compound  space group  system  method  remark  result
BaPt2S3  P41212  at 300 K  r2SCAN  -  frequency at 50% cumulative lattice thermal conductivity for 100 nm grains 55 cm^-1; frequency at 90% cumulative lattice thermal conductivity for 100 nm grains 365 cm^-1
Li11TiP5  #8  -  r2SCAN  -  shortest Ti–P distance 2.33 Å; shortest Li–P distance 2.43 Å; shortest Li–Li bond length 2.49 Å
Ag12Sb4S13  I-43m  -  r2SCAN  -  DOS at EF 0.85 per eV per atom
Ti6MnTe2  P-62m  -  r2SCAN  -  DOS at EF 0.68 per eV per atom
NaSr3UO6  #167  -  HSE06  -  largest magnitude of the magnetisation integrated over one U-centred atomic sphere 0.87 μ_B
RbCr4O8  #87  -  r2SCAN+U  -  shortest Cr–O distance 1.88 Å; shortest Rb–O distance 2.93 Å
ErSi2  Cmcm  -  r2SCAN  -  real part of the relative permittivity at 633 nm 0.26; ε2 at 633 nm 15
TaRh5In4  #123  -  r2SCAN  -  density of states at the Fermi level with spin-orbit coupling 0.49 per eV per atom
Ag2IrGa  #11  -  r2SCAN  -  computed electronic band gap 0.00 eV
CuMnNiGeO6  #146  -  r2SCAN  not the ground state; doubtful  formation energy referenced to the R3 phases of CuNi2GeO6 and CuMn2GeO6 -62.04 meV atom⁻¹
zinc metaborate  #15  at 300 K  r2SCAN  -  median vg of heat-carrying phonons along the κ_max direction 3.6 km s⁻¹; median relaxation time of heat-carrying phonons along the highest-κ direction 2.7 ps
Dy6Ni17Si6  #225  -  r2SCAN  4f moments left out  net spin moment 0.07 Bohr magnetons per atom
Y5Si4  P21/c  -  r2SCAN  -  average on-site harmonic force constant for yttrium 105 N/m; average on-site harmonic force constant for silicon 101 N/m
InGaSb2(100) (P-4m2) [zincblende (110)]/Si(110) (Fd-3m) junction  -  -  r2SCAN+rVV10 with HSE06 band edges  -  valence band offset of InGaSb2 with respect to Si 0.258 eV
Y5Rh19P12  #189  -  r2SCAN  -  average Bader volume per Y atom 13.9 Å^3; average Bader volume per Rh atom 15.7 Å^3; average Bader volume per P atom 14.1 Å^3
Ag2Al2TeSe3  C2  Se vacancy, site 4c at 0.25 0.27 0.71  r2SCAN+rVV10 with HSE06 band edges  -  number of unpaired electrons in the +2 charge state 0.00; number of unpaired electrons in the 0 charge state 0.00; number of unpaired electrons in the -1 charge state 1